First-principles data

| Crystal | Space group | System | Functional | Remark | E_f [eV/atom] | measured |
|---|---|---|---|---|---|---|
| tetragonal Hf2OsPdP2 | P-4m2 | - | GGA-PBEsol | - | -0.7 | - |
| Na2CoSi4O10 | P-1 | - | r2SCAN+U | - | -2.7 | - |
| tetragonal ThPt3Si | I4mm | - | r²SCAN | - | -1.2 | - |
| hexagonal Y3AlN2 | P63/mmc | - | r²SCAN | - | -1.4 | - |
| rhombohedral CdZn3S2Se2 | R3m | - | LDA | - | -0.7 | - |
| orthorhombic TaNb6Pt | Amm2 | - | r²SCAN | - | -0.2 | - |
| LaRuGa3 | Pm-3m | - | r2SCAN+rVV10 | - | -0.6 | - |
| Cd2Mg2S3Se | Amm2 | - | LDA | - | -1.0 | - |
| tetragonal AgAuIn4 | P4/mbm | (2,2) superlattice | GGA-PBEsol | - | -0.1 | - |
| KBS2O8 | P4/ncc | - | r²SCAN | - | -1.8 | - |
| tetragonal HfIrAgSn | I-4m2 | - | PET-OMAD-S (machine-learned potential) | doubtful: it relaxed to a cell whose proportions differ from the given one's by over 8% | -0.4 | - |
| orthorhombic LiLaTi2Te6 | Cmc21 | - | r²SCAN | - | -1.0 | - |
| tetragonal Ti2TaP2 | P4/mbm | - | r²SCAN | - | -1.1 | - |
| cubic BaCrSe3 | Pm-3m | - | r²SCAN | not the ground state | -1.2 | - |
| monoclinic Ba3W2O9 | C2/c | - | HSE | - | -2.7 | - |
| LiMo2Ga3 | P4132 | - | r²SCAN | - | -0.1 | - |
| Cs2HfBr6 | R-3m | - | r²SCAN | - | -2.0 | Cs2HfBr6 (Fm-3m): formation enthalpy -1793 kJ/mol (298 K) |
| BaNdGaO4 | P212121 | - | HSE | - | -2.8 | - |
| monoclinic La6Rh3Ag | P21/m | - | r²SCAN | - | -0.6 | - |
| monoclinic Y5SbS5 | C2/m | - | r2SCAN+rVV10 | - | -2.1 | - |
| orthorhombic Nb12PdGa3 | Pmmm | - | r²SCAN | - | -0.2 | - |
| V2MnCoIr2Al2 | P-4m2 | - | r²SCAN | - | -0.6 | - |
| thortveitite-type Sc2Si2O7 | - | - | r²SCAN | - | -3.4 | - |
| cubic Laves phase HfZn2 | - | - | B3LYP | - | -0.2 | - |
| tetragonal CaAg3Au | I4mm | - | r²SCAN | - | -0.3 | - |
| rhombohedral Sc2RhZn16 | R3m | - | r²SCAN | - | -0.3 | - |
| orthorhombic BaLaNaS3 | Cmcm | - | GGA-PBEsol | - | -1.8 | - |
| tetragonal TaMnNi6 | P4/mmm | - | PET-OMat-S (machine-learned potential) | - | -0.2 | - |
| hexagonal HfVCAs | P63mc | - | r²SCAN | - | -0.8 | - |
| CuAgZnGeS4 | I-4 | - | HSE | doubtful: it includes the strain energy of another functional's geometry | -0.5 | - |
| monoclinic Ti3V2N4 | C2/m | - | r²SCAN | - | -1.6 | - |
| tetragonal ScRuN | P4/mmm | - | r²SCAN | - | -1.3 | - |